DFT results

SnTe<sub>3</sub>O<sub>8</sub> in #206 was studied in r²SCAN, where its unit-cell volume (Z = 8) equals 1427 Å³. Within MACE-MPA-0 (machine-learned potential), LiRhCuBi in F-43m is found to have a unit cell volume (16 atoms) of 261.0 Å³. Within HSE06, Rb<sub>5</sub>Ti<sub>4</sub>O<sub>6</sub>F<sub>9</sub> in #194 is found to have a unit cell volume of 702.7 Å³ and a number of formula units Z of 2. Y3Co7Au2 in R-3m was studied in r²SCAN, where its unit-cell volume (hexagonal axes, Z = 3) equals 574.2 Å³.